First-principles data

r²SCAN run on Ba3Pd4Ge4 (Immm) finished: unscreened free-carrier plasma energy ħω_p = 3.35 eV, minimum Drude plasma frequency over polarization directions = 2.56 eV, lowest plasmon frequency = 11.84 eV, Q_LSP (−ε′/ε″) at 633 nm = 0.55, absorptance averaged over the solar spectrum in the opaque limit = 45 %, T_vis of a 10 nm film = 49 %
r²SCAN run on intermetallic Hf3Rh2Cu (P4/mmm, tetragonal) finished: unscreened free-carrier plasma energy ħω_p = 4.70 eV, minimum Drude plasma frequency over polarization directions = 2.50 eV, lowest plasmon frequency = 12.61 eV, Q_LSP (−ε′/ε″) at 633 nm = 0.59, absorptance averaged over the solar spectrum in the opaque limit = 38 %, T_vis of a 10 nm film = 41 %